{"formula": "MoW2Rh5", "sg": "Amm2", "xc": "PBEsol", "bulk modulus [GPa]": 313}
{"formula": "ordered Hg0.5Zn0.5Se", "sg": "Pna21", "case": "Se_{Hg}", "xc": "HSE06", "(2+/+) CTL above the VBM [eV]": 0.13, "(2+/+) CTL below the CBM [eV]": 0.94, "(+/0) CTL above the VBM [eV]": 0.21, "(+/0) CTL below the CBM [eV]": 0.86}
{"formula": "cubic GaN", "xc": "r2SCAN", "avg. on-site spring constant k of Ga [N/m]": 303, "avg. on-site spring constant k of N [N/m]": 311}
{"formula": "Mg3Zr2Ti2", "sg": "Cmmm", "xc": "r2SCAN", "crystallographic density Dx [g/cm³]": 3.89}
{"formula": "TlLaZnSe3", "sg": "Cmcm", "xc": "r²SCAN+rVV10", "VB1–VB2 splitting [eV]": 0.34}
{"formula": "CdHgZn3Te5", "sg": "Cm", "case": "v_{Te}× (site 2 of 5), 30-atom cell, from the pure elements", "xc": "mBEEF", "remark": "doubtful: it includes the strain energy of another functional's geometry", "E_form [eV]": 1.81}
{"formula": "C14H15NO7", "sg": "P21", "xc": "r²SCAN+rVV10", "conduction-band density-of-states effective mass [m_e]": 8.9, "effective density of states in the conduction band at 300 K [cm⁻³]": 6.6e+20, "energy separation to the next conduction band [eV]": 0.00, "hole eff. mass [m_e]": 26, "density of states effective mass of holes [m_e]": 12, "valence band effective density of states Nv at 300 K [cm⁻³]": 1.1e+21}
{"formula": "RbZn2(HPO4)(PO4)", "sg": "P-1", "xc": "r2SCAN", "remark": "without LO-TO splitting", "highest-frequency Γ mode without LO–TO splitting [cm⁻¹]": 3042}